Crystal & Theory & Remark & Result \\
\hline
Al0.0625Ga0.9375N–Al0.3125Ga0.6875N heterointerface, coherently strained to (0001)-oriented ZnO & HSE06 + spin-orbit coupling & - & electron barrier from the first layer into the second 0.272 eV; theoretical first layer's gap 3.141 eV; theoretical second layer's gap 3.553 eV \\
GaAs0.1875Sb0.8125–Al0.4375Ga0.5625As0.0625Sb0.9375 heterointerface, coherently strained to (001)-oriented InP & HSE06 + spin-orbit coupling & - & electron barrier from the first layer into the second 0.214 eV; hole barrier from the first layer into the second 0.089 eV; theoretical first layer's gap 0.630 eV; theoretical second layer's gap 0.933 eV \\
Al0.125Ga0.875N–GaN heterointerface, coherently strained to (10−10)-oriented GaN & HSE06 + spin-orbit coupling & - & electron barrier from the first layer into the second -0.124 eV; theoretical first layer's gap 3.418 eV; theoretical second layer's gap 3.222 eV \\
In0.6875Al0.3125As0.5625Sb0.4375–In0.4375Al0.5625As0.5625Sb0.4375 heterointerface, coherently strained to (001)-oriented InAs & HSE06 + spin-orbit coupling & - & electron barrier from the first layer into the second 0.298 eV; hole barrier from the first layer into the second 0.177 eV; theoretical first layer's gap 0.643 eV; theoretical second layer's gap 1.119 eV \\
Si0.46875Ge0.53125–Si0.15625Ge0.84375 heterointerface, coherently strained to (001)-oriented Si0.28125Ge0.71875 & HSE06 + spin-orbit coupling & - & electron barrier from the first layer into the second 0.289 eV; hole barrier from the first layer into the second -0.248 eV; theoretical first layer's gap 0.858 eV; theoretical second layer's gap 0.898 eV \\
GaN–Al0.125Ga0.875N heterointerface, coherently strained to (0001)-oriented ZnO & HSE06 + spin-orbit coupling & - & electron barrier from the first layer into the second 0.147 eV; theoretical first layer's gap 3.04 eV; theoretical second layer's gap 3.25 eV \\
β-Al0.75Ga1.25O3/β-Al0.5Ga1.5O3 on β-Ga2O3(−201) & a dielectric-dependent hybrid + spin-orbit coupling & - & electron barrier from the first layer into the second -0.236 eV; theoretical first layer's gap 5.731 eV; theoretical second layer's gap 5.409 eV \\
GaSb–In0.1875Ga0.8125As0.375Sb0.625 heterointerface, coherently strained to (001)-oriented GaSb & HSE06 + spin-orbit coupling & - & electron barrier from the first layer into the second -0.421 eV; hole barrier from the first layer into the second 0.105 eV; theoretical first layer's gap 0.589 eV; theoretical second layer's gap 0.272 eV \\
Sr0.5Pb0.5HfO3–PbSnO3 heterointerface, coherently strained to (001)-oriented Sr0.5Ca0.5Hf0.75Sn0.25O3 & a dielectric-dependent hybrid + spin-orbit coupling & this method failed a lab check: barrier for electrons & electron barrier from the first layer into the second -1.399 eV \\
β-Al0.75In0.25GaO3–β-Al0.75In0.5Ga0.75O3 heterointerface, coherently strained to (−201)-oriented β-Al0.75In0.5Ga0.75O3 & a dielectric-dependent hybrid + spin-orbit coupling & - & electron barrier from the first layer into the second -0.188 eV; theoretical first layer's gap 5.305 eV; theoretical second layer's gap 4.957 eV \\
Al0.5Ga0.5As0.875Sb0.125–Ge0.9375Sn0.0625 heterointerface, coherently strained to (110)-oriented Ge & HSE06 + spin-orbit coupling & this method failed a lab check: barrier for electrons & electron barrier from the first layer into the second -0.304 eV \\
InAs0.375P0.625–Zn0.3125Mg0.6875S0.25Se0.75 heterointerface, coherently strained to (110)-oriented InP & HSE06 + spin-orbit coupling & this method failed a lab check: barrier for electrons & electron barrier from the first layer into the second 0.618 eV \\
β-Al0.75Ga1.25O3/β-Al1.5In0.5O3 on β-Ga2O3(010) & a dielectric-dependent hybrid + spin-orbit coupling & - & electron barrier from the first layer into the second 0.042 eV; theoretical first layer's gap 5.781 eV; theoretical second layer's gap 6.079 eV \\
InP–In0.625Ga0.375As heterointerface, coherently strained to (001)-oriented InP & HSE06 + spin-orbit coupling & - & electron barrier from the first layer into the second -0.377 eV; hole barrier from the first layer into the second -0.472 eV; theoretical first layer's gap 1.384 eV; theoretical second layer's gap 0.536 eV \\
ZnSe0.4375Te0.5625–CdS heterointerface, coherently strained to (001)-oriented InP & HSE06 + spin-orbit coupling & - & electron barrier from the first layer into the second -0.941 eV; hole barrier from the first layer into the second 1.14 eV; theoretical first layer's gap 1.89 eV; theoretical second layer's gap 2.09 eV \\
CdTe/Cd0.25Mg0.75Te on CdTe(001) & HSE06 + spin-orbit coupling & - & electron barrier from the first layer into the second 0.685 eV; hole barrier from the first layer into the second 0.477 eV; theoretical first layer's gap 1.266 eV; theoretical second layer's gap 2.429 eV \\